Computed values

## CuPtSnS4 (Imma, no. 74)
r2SCAN results
formation energy: -0.42 eV per atom

## Mg2In3GaO8 (R-3m, no. 166)
optPBE-vdW results
remark: doubtful: it includes the strain energy of another functional's geometry
formation energy: -2.11 eV per atom

## erbium disilicide (P6/mmm, no. 191)
vdW-DF3-opt2 results
formation energy: -0.50 eV per atom

## Mg2Pd4Al3 (C2/m)
r2SCAN results
formation energy: -0.76 eV per atom

## SnGe2I6 (C2/m, no. 12)
r2SCAN+rVV10 results
formation energy: -0.37 eV per atom

## cubic nickel(II) chromite
PBE results
formation energy: -1.59 eV per atom
experiment: formation enthalpy = -1375.7 kJ/mol (cubic, 298 K)

## Ga2TeS2 (I41md, no. 109)
r2SCAN+D3(BJ) results
remark: doubtful: it includes the strain energy of another functional's geometry
formation energy: -0.74 eV per atom

## Sr2Pt4GaSi3 (P-4m2, no. 115)
r2SCAN results
formation energy: -0.97 eV per atom

## GaBAl3N5 (Cm, no. 8)
PET-OMat-S (machine-learned potential) results
formation energy: -1.06 eV per atom

## NaAg3Al2B2S8 (C2, no. 5)
MACE-MPA-0 (machine-learned potential) results
formation energy: -0.59 eV per atom

## dirubidium carbonate (P21/c, no. 14)
LDA results
formation energy: -2.01 eV per atom
experiment: formation enthalpy = -1136 kJ/mol (298 K)

## caesium tetrafluoroaluminate (P4/mmm, no. 123)
r2SCAN results
formation energy: -3.65 eV per atom